{"formula": "arsenene monolayer on a TaSe2 electrode", "xc": "r²SCAN+rVV10", "unrelaxed work of separation [J/m²]": 0.280, "spacing [Å]": 3.323, "work function of the contact [eV]": 5.624, "change of vacuum level on adding the sheet [eV]": -0.371}
{"formula": "SnS2 monolayer on a TaN(110) electrode", "xc": "r²SCAN+rVV10", "remark": "the sheet didn't stay whole", "unrelaxed work of separation [J/m²]": 6.885, "spacing [Å]": 2.265, "work function of the contact [eV]": 4.484, "change of vacuum level on adding the sheet [eV]": 0.525}
{"formula": "Bi2Te3 monolayer on a Re(10-10) electrode", "xc": "r²SCAN+rVV10", "remark": "the sheet didn't stay whole", "unrelaxed work of separation [J/m²]": 3.428, "spacing [Å]": 1.908, "work function of the contact [eV]": 4.844, "change of vacuum level on adding the sheet [eV]": -0.270}
{"formula": "PdSe2 monolayer on a Zr(0001) electrode", "xc": "r²SCAN+rVV10", "remark": "the sheet didn't stay whole", "unrelaxed work of separation [J/m²]": 5.391, "spacing [Å]": 1.918, "work function of the contact [eV]": 4.343, "change of vacuum level on adding the sheet [eV]": 1.014}
{"formula": "MoSSe monolayer (S side down) on a Mg(10-10) electrode", "xc": "r²SCAN+rVV10", "unrelaxed work of separation [J/m²]": 0.714, "spacing [Å]": 2.42, "work function of the contact [eV]": 3.74, "change of vacuum level on adding the sheet [eV]": 0.283}
{"formula": "monolayer MoSSe (S side down) on Cd(0001)", "xc": "r²SCAN+rVV10", "unrelaxed work of separation [J/m²]": 0.500, "spacing [Å]": 3.071, "work function of the contact [eV]": 3.861, "change of vacuum level on adding the sheet [eV]": 0.050}
{"formula": "monolayer phosphorene on RuAl(110)", "xc": "r²SCAN+rVV10", "remark": "the sheet didn't stay whole", "unrelaxed work of separation [J/m²]": 3.949, "spacing [Å]": 2.086, "work function of the contact [eV]": 4.864, "change of vacuum level on adding the sheet [eV]": -0.459}
{"formula": "ZrS3 monolayer on a NbN(100) electrode", "xc": "r²SCAN+rVV10", "remark": "the sheet didn't stay whole", "unrelaxed work of separation [J/m²]": 2.478, "spacing [Å]": 2.613, "work function of the contact [eV]": 3.208, "change of vacuum level on adding the sheet [eV]": 1.909}
{"formula": "HfSe2 monolayer on a Ru(0001) electrode", "xc": "r²SCAN+rVV10", "unrelaxed work of separation [J/m²]": 1.39, "spacing [Å]": 2.34, "work function of the contact [eV]": 5.07, "change of vacuum level on adding the sheet [eV]": -0.206}
{"formula": "PbI2 monolayer on a Ti3C2Cl2 electrode", "xc": "r²SCAN+rVV10", "unrelaxed work of separation [J/m²]": 0.188, "spacing [Å]": 3.542, "work function of the contact [eV]": 4.447, "change of vacuum level on adding the sheet [eV]": 0.026}
{"formula": "ZrSe2 monolayer on a Ti(10-11) electrode", "xc": "r²SCAN+rVV10", "remark": "the sheet didn't stay whole", "unrelaxed work of separation [J/m²]": 2.616, "spacing [Å]": 1.797, "work function of the contact [eV]": 4.166, "change of vacuum level on adding the sheet [eV]": 0.829}
{"formula": "monolayer PdSe2 on Al(110)", "xc": "r²SCAN+rVV10", "remark": "the sheet didn't stay whole", "unrelaxed work of separation [J/m²]": 1.85, "spacing [Å]": 2.02, "work function of the contact [eV]": 4.14, "change of vacuum level on adding the sheet [eV]": 0.866}